1. rhombohedral LaFClI (space group No. 160): HSE06+D3(BJ) calculated direct gap E<sub>g</sub>,dir 4.161 eV
2. monoclinic FeMgCa<sub>2</sub>Si<sub>4</sub>O<sub>12</sub> (space group No. 5): r²SCAN+U critical temperature for antiferromagnetic order 1.5 K, magnetic transition temperature (MFA) 2.3 K, Curie–Weiss temperature -1.8 K, magnon bandwidth 0.33 meV, maximum magnon velocity 0.20 km s⁻¹, minimum spin-wave velocity 0.07 km s⁻¹
3. P42/nmc ZrO2(101) on I41/amd NbBO4(100): r²SCAN+rVV10 with HSE06 band edges valence band offset of ZrO<sub>2</sub> with respect to NbBO<sub>4</sub> -0.429 eV, conduction band offset of ZrO<sub>2</sub> with respect to NbBO<sub>4</sub> 0.960 eV
4. tetragonal Bi<sub>3</sub>SnPt<sub>4</sub>Sr<sub>2</sub> (space group No. 115): r²SCAN+rVV10 Fermi-level density of states g(E<sub>F</sub>) in the presence of SOC 0.56 per eV per atom
5. monoclinic NiSeO<sub>2</sub> (space group No. 5): hybrid DFT (HSE06) magnitude of the largest Ni magnetic moment within atomic spheres 1.62 Bohr magnetons
6. tetragonal Mo<sub>3</sub>NbN (space group No. 129): DFT (r2SCAN) shear modulus 154 GPa, Young's modulus E 393 GPa
7. Hf3Ti (space group P-6m2): r²SCAN, from the Fermi surface directionally averaged Drude plasma energy 2.79 eV
8. Li7PaO6 (space group P1): DFT (r2SCAN) effective mass of holes at an angle of 14° to [11−1] 1.1 m_0, effective mass of holes at an angle of 18° to [1−1−1] 6.1 m_0, effective mass of holes at an angle of 25° to [1−11] 6.9 m_0
9. Gd2BiO2 (space group I4/mmm), +1.5% shear strain between [100] and [001]: DFT (r2SCAN) average DOS within approximately ±0.2 eV of the Fermi level 0.124 states/eV per atom, near-E<sub>F</sub> spin polarization -3.31 %, maximum site-projected spin moment 6.754 Bohr magnetons
10. zircon-type hafnium silicate, substitutional P on the Si site: PBE0 (remark: some electrons of P_Si(-3) may be the host's own) (-1/-3) defect level above the top of the valence band 6.89 eV
11. orthorhombic Cr<sub>2</sub>TaB<sub>4</sub> (space group No. 71): DFT (r2SCAN) Fermi-level density of states g(E<sub>F</sub>) in the presence of SOC 0.43 per eV per atom, atomisation energy per atom including spin-orbit effects 6.15 eV atom⁻¹
12. monoclinic AlZnAu<sub>4</sub> (space group No. 15): DFT (r2SCAN) plasma frequency 6.17 eV, √⟨v_F²⟩ 9.85 ×10⁵ m/s, ρ·λ 13.4 ×10⁻¹⁶ Ω m², minimum plasma frequency 5.41 eV, Drude plasma energy (maximum over directions) 6.70 eV, resistivity × MFP along the best axis 12.1 ×10⁻¹⁶ Ω m²